First-principles data

Cu2CdSnTe4 (I-42m), Zn substituting for Cd, 1 in 4 / HSE06 hybrid DFT / calculated gap between filled and empty levels 0.632 eV
HfGeO4 (I41/a), Ru substituting for Hf, 1 in 4 / HSE06 hybrid DFT / calculated gap between filled and empty levels 2.223 eV / net spin moment of the cell 2 μB / largest spin moment on one atom 1.393 μB
In2NP (P3m1), neutral In vacancy (site 4 of 6), 36-atom cell / DFT (PBEsol) (remark: doubtful: the moment doesn't fit the electron count, so bands are partly filled on this k-mesh) / calculated gap between filled and empty levels 0.000 eV
hexagonal Mg3BN3, chromium dopant on a magnesium site (4-fold site), 1 of 18 replaced / DFT (PBEsol) / calculated gap between filled and empty levels 0.022 eV
Cs3H2F (No. 164), neutral cesium vacancy defect (next to 3 F and 3 H), 24 atoms/cell / RS-DDH / calculated gap between filled and empty levels 0.000 eV / net spin moment of the cell 1 μB / largest spin moment on one atom 0.083 μB
AuSrAs (No. 194), germanium dopant on an arsenic site, 1 of 8 replaced / MS-PBEl (remark: doubtful: the moment doesn't fit the electron count, so bands are partly filled on this k-mesh) / calculated gap between filled and empty levels 0.000 eV
Al7As5Sb2 (No. 8), neutral arsenic vacancy defect (site 3 of 3), 28 atoms/cell / HSE06 hybrid DFT / calculated gap between filled and empty levels 0.000 eV
HgCa2I4 (No. 166), neutral calcium vacancy defect, 28 atoms/cell / DSH / calculated gap between filled and empty levels 2.569 eV
ScY5N6 (No. 12) / DFT (PBEsol) / calculated gap between filled and empty levels 0.038 eV